At the DFT (PBE) level, Fe2SnSi (space group P-6m2, no. 187) (remark: another spin order may be lower) shows a total magnetic moment of 2.58 μB per formula unit.

According to DFT (r2SCAN), Sc6AmO12 (space group R-3, no. 148) has a net moment per formula unit of 3.00 μB.

According to DFT (PBEsol), TaCr2AlC2 (space group P63/mmc, no. 194) (remark: other calculations of this phase find no net moment) has a total magnetic moment of 2.21 μB per formula unit.

At the DFT (r2SCAN) level, FePtNi (space group I4mm, no. 107) (remark: another spin order may be lower) shows a magnetic moment of 4.20 μB/formula unit.

At the DFT (r2SCAN) level, Li3Cu3O4 (space group Cmmm, no. 65) shows a magnetic moment of 0.00 μB/formula unit.

At the DFT (r2SCAN) level, GdMg7 (space group Fm-3m) shows a magnetic moment of 9.43 μB/formula unit.

At the PBE+D3(BJ) level, 2H-vanadium disulfide (space group P63/mmc, no. 194) (remark: other calculations of this phase find no net moment) shows a total magnetic moment of 0.79 μB per formula unit.

At the vdW-DF-cx level, LaFeCo2 (space group R-3m, no. 166) (remark: other calculations of this phase find no net moment) shows a total magnetic moment of 3.04 μB per formula unit.